DFT results

Na(H$_{2}$SO$_{4}$)(HSO$_{4}$) (P1, no. 1) was studied in r2SCAN+rVV10, where its net moment per formula unit equals 0.00 μB. Within r2SCAN, HgSnS$_{3}$ (C222$_{1}$, no. 20) is found to have a net moment per formula unit of 0.00 μB. K$_{7}$Mn$_{2}$O$_{6}$I$_{3}$ (P$\bar{6}$, no. 174) was studied in r2SCAN, where its net moment per formula unit equals 0.00 μB. Within r2SCAN+rVV10, NaOsH$_{2}$Cl$_{8}$ (C2/m, no. 12) is found to have a net moment per formula unit of 0.00 μB. KAg$_{5}$Si$_{3}$O$_{9}$ (P2$_{1}$2$_{1}$2$_{1}$, no. 19) was studied in r2SCAN, where its net moment per formula unit equals 0.00 μB. Be$_{3}$SiPS$_{2}$Cl$_{3}$ (Pna2$_{1}$, no. 33) was studied in r2SCAN+rVV10, where its net moment per formula unit equals 0.00 μB. In$_{4}$SnBi$_{4}$ (I4/m, no. 87) was studied in r2SCAN+rVV10, where its net moment per formula unit equals 0.00 μB. Within SOGGA, monoclinic B$_2$C$_8$CuN$_8$ (C2/m) is found to have a net moment per formula unit of 1.00 μB.